cubic SnRhTa in F4̄3m was studied in HSE06, where its computed band gap equals 1.63 eV. Within r2SCAN, plumboselite (Pb₃O₅Se) in Cmc2₁ is found to have a refractive indices for light polarised (along a) of 2.281, a refractive indices for light polarised (along b) of 2.241 and a refractive indices for light polarised (along c) of 2.209. Ga on Al's site in luzonite Ga3AlAs4 in P-43m (in the growth that favours it most) was studied in r²SCAN with HSE06 band edges, where its formation energy with Fermi level at valence band top (charge 0) equals -0.03 eV. Within r²SCAN+U+rVV10 shifted to the HSE06 gap, trigonal NiTlCsBr₆ in P312 is found to have a refractive index at 589 nm (across c) of 2.08 and a refractive index at 589 nm (along c) of 1.96. nickel monoaluminide (110) on magnesium fluoride (101) was studied in r²SCAN+rVV10 (remark: this method failed a lab check: a work of adhesion's change between two substrates), where its work of separation equals 0.50 J/m², its work of adhesion (at most twice the metal's surface energy) equals 0.50 J/m² and its contact angle equals 139 degrees. Within r2SCAN, K2TeBr4I2 in C2/m (-1% biaxial strain in the (010) plane) is found to have a hole mass (harmonic mean over directions) of 1.138 m_e, an energy relative to the unstrained cell of 0.583 meV/atom and a mean in-plane stress, positive in tension of -0.219 GPa. monolayer PdSe2 on Ir(100) was studied in r²SCAN+rVV10 (remark: the sheet didn't stay whole), where its unrelaxed work of separation equals 4.224 J/m², its spacing equals 1.935 Å, its work function of the contact equals 5.743 eV and its change of vacuum level on adding the sheet equals -0.462 eV. orthorhombic Sn₃Pd₄Ca₂ in Cmce was studied in r2SCAN, where its width of hyperbolic range equals 0.00 eV and its mean interband ε2 from 800 to 2500 nm equals 43. The (100) surface of Tb3Cu3Sb4 in I-43d (ending in half a plane of Tb2Cu2 over 2 Sb) was studied in r2SCAN (remark: 4f levels left out), where its filled surface states above valence top equals 0.17 eV and its tensile surface stress averaged over directions equals 0.1 N/m. Within r2SCAN, tetragonal RhNiYGe₂ in I4̄m2 is found to have a field gradient Vzz (Y) of -1.32 ×10²¹ V/m², a field gradient's asymmetry (Y) of 0.00, a field gradient Vzz (Ni) of -1.96 ×10²¹ V/m², a field gradient's asymmetry (Ni) of 0.00, a quadrupole coupling size (Ni) of 7.67 MHz and a highest NQR line (Ni) of 3.84 MHz. The point defect Liᵢ in α-quartz GeO₂ in P3₁21 was studied in r²SCAN with HSE06 band edges (remark: further charges may be stable), where its unpaired electrons (charge +1) equals 0.00 and its unpaired electrons (charge 0) equals 1. Within r2SCAN, tetragonal Ru₂HoP₂ in I4/mmm is found to have a states at the Fermi level per eV per atom of its element (Ho 5d) of 0.41, a states at the Fermi level per eV per atom of its element (Ru 4d) of 0.45 and a states at the Fermi level per eV per atom of its element (P 3p) of 0.13. Within r²SCAN+U, hexagonal Fe₄BaO₇ in P6₃/m (temperature: 600 K) is found to have a lattice thermal conductivity within one 100 nm grain (a) of 2.0 W/(m K), a lattice thermal conductivity within one 100 nm grain (b) of 2.0 W/(m K) and a lattice thermal conductivity within one 100 nm grain (c) of 1.6 W/(m K). Be vacancy migration in wurtzite-derived BeSiN₂ (ion charge: 2, path: the easiest) was studied in r²SCAN on a learned potential's paths, where its migration barrier equals 1.99 eV. Hf2TiTe6 in P-3m1 was studied in r²SCAN+D3(BJ), where its lowest optical phonon at the zone centre (negative if imaginary) equals 18.39 cm⁻¹. trigonal Mg₃SeS₂ in P3̄m1 was studied in r2SCAN, where its density equals 3.22 g/cm³, its energy above competing phases equals 15 meV/atom and its cohesive energy equals 3.85 eV/atom.